DFT results

## ZnO (0001) covered by NbNi₃
r2SCAN with HSE06 band edges results
remark: this method failed its lab check
electron barrier: -0.38 eV
hole barrier: 2.88 eV

## Sn (100) deposited on SrN₂O₆ (100)
r2SCAN+rVV10 with HSE06 band edges results
remark: this method failed a lab check: a barrier's change between two metals on one substrate
electron barrier: 0.665 eV
hole barrier: 5.12 eV